First-principles data

Within rev-vdW-DF2, Hg1 Pb3 Te4 (R3m, no. 160) is found to have a conventional cell volume (hexagonal axes) of 1034 Å³ and a number of formula units Z of 3.
Within DFT-r2SCAN, U2Ru3Si5 (C2/c) is found to have a conventional cell volume of 656.8 Å³ and a number of atoms in the cell of 40.
Within DFT-PBE, RbLiS (P4/nmm) is found to have a conventional cell volume of 144.4 Å³ and a number of atoms in the cell of 6.
Co8 Mo1 Nb2 Ta1 (R3m, no. 160) was studied in MACE-MPA-0 (machine-learned potential), where its conventional cell volume (hexagonal axes) equals 454.4 Å³ and its number of formula units Z equals 3.
B5 Bi2 P1 Sb2 (Imm2, no. 44) was studied in MS2, where its conventional cell volume (Z = 2) equals 348.8 Å³.
Within r2SCAN+rVV10, As2 Cs1 Ni2 (I4/mmm, no. 139) is found to have a conventional cell volume of 223.2 Å³, a number of atoms in the cell of 10 and a volume per atom of 22.32 Å³.
wurtzite AlAs (P63mc) was studied in DFT-PBEsol (remark: doubtful), where its conventional cell volume (4 atoms) equals 91.83 Å³ and its volume per atom equals 22.96 Å³.
Hf2 N1 Si1 (P6₃/mmc, no. 194) was studied in DFT-HSE06, where its conventional cell volume equals 118.0 Å³, its number of formula units Z equals 2 and its volume per atom equals 14.75 Å³.